Simulation summary

With HSE06 with spin–orbit coupling, we obtain for electrons in YTa3N6 in P21/m a Seebeck coefficient at 300 K (doping 1e+18 per cm³) of -468 μV/K, a Seebeck coefficient at 300 K (doping 1e+19 per cm³) of -272 μV/K, a Seebeck coefficient at 300 K (doping 1e+20 per cm³) of -99 μV/K and a Seebeck coefficient at 300 K (doping 1e+21 per cm³) of -17 μV/K. Calculations on chlorine incorporated on the sulfur sublattice (Cl_S) (3-fold site) in a sheet of zirconium trisulfide (16.7% Cl) with HSE06 hybrid DFT (remark: doubtful: the k-mesh, or the interpolation on it, may be too coarse) yield a work function of 5.29 eV. With DFT (PBEsol), we obtain for Y₃GaSe₂ in #71 (-2% biaxial strain in the (001) plane) (remark: without LO-TO splitting) a highest zone-center phonon frequency of 225 cm-1. Calculations on interfacial Be occupying Ga or In lattice sites in the In₀.₅Ga₀.₅P/GaAs(001) heterostructure (1.56×10¹⁴ per cm²) with HSE06 hybrid DFT yield an energy relative to the main interface site (in place of Ga, in the interior of GaAs) of 0.01 eV, an energy relative to the main interface site (in place of Ga, in the fourth atomic layer of GaAs) of 0.00 eV, an energy relative to the main interface site (in place of Ga, in the second atomic layer of GaAs) of 0.00 eV and an energy relative to the main interface site (in place of Ga, in the interior of In0.5Ga0.5P) of 0.26 eV. With r2SCAN+rVV10, we obtain for C₁₃H₁₁N in #4 a mean Bader basin volume (C) of 10.3 Å³, a mean Bader basin volume (H) of 6.2 Å³ and a mean Bader basin volume (N) of 13.6 Å³. Calculations on CrRh₄ in #87 (+0.5% uniaxial strain along [100]) with AM05+SOC yield a net magnetic moment of 0.31 μB/atom. With r2SCAN shifted to the HSE06 gap with spin–orbit coupling, we obtain for AgPb₂Cl₅ in #15 a refractive index at 589 nm (along b) of 2.23, a refractive index at 589 nm (at 36° from a) of 2.27 and a refractive index at 589 nm (at 29° from c) of 2.31. Calculations on a selenium vacancy (V_Se) in monoclinic arsenic triselenide in #14 (site 4e at 0.13 0.62 0.6, in the growth that favours it most) with r2SCAN+rVV10 with HSE06 band edges (remark: further charges may be stable) yield a formation energy with Fermi level in mid gap of 0.72 eV. Calculations on Na2Te in Fm-3m with r2SCAN+rVV10 (remark: without LO-TO splitting) yield a highest zone-center phonon frequency of 162 cm-1. Calculations on an ultrathin sheet of AgGeSeS₂ in #12 (1 layer) with rVV10 yield a cleavage energy of 0.40 J/m2. With HSE06 with spin–orbit coupling, we obtain for free holes in Ag₃Bi₃SnSe₈ in #166 a Seebeck coefficient at 600 K (doping 1e+18 per cm³) of 335 μV/K, a Seebeck coefficient at 600 K (doping 1e+19 per cm³) of 414 μV/K, a Seebeck coefficient at 600 K (doping 1e+20 per cm³) of 236 μV/K and a Seebeck coefficient at 600 K (doping 1e+21 per cm³) of 106 μV/K. With r2SCAN+rVV10, we obtain for TiVAt₆ in #162 a sizes of spin moments (with spin-orbit coupling, V) of 2.48 μB. With r2SCAN meta-GGA, we obtain for Ca₂RuRh₃Si₄ in #115 (remark: metallic, and in good metals electrons carry most of the heat) a bulk over shear modulus of 1.61, a longitudinal sound speed of 6.26 km/s, a transverse sound speed of 3.65 km/s, a mean sound speed of 4.05 km/s, a Debye temperature of 471 K and a minimum lattice thermal conductivity of 1.2 W/(m K). With DFT (PBEsol), we obtain for Al4PAs3 in Pmm2 a theoretical smallest direct gap of 1.291 eV. With r2SCAN+U, we obtain for InMo₄O₆ in #127 a states at the Fermi level of 0.14 per eV per atom. With r2SCAN meta-GGA, we obtain for Hf4ZrSnN8 in Amm2 (+2.4% uniaxial strain along [010]) a lattice constant a of 10.47 Å, a lattice constant b of 3.175 Å, a lattice constant c of 10.28 Å, a density of 10.07 g/cm³, a mean distance to the nearest neighbour of 2.159 Å and a shortest distance from Sn to its first shell of neighbours of 2.152 Å.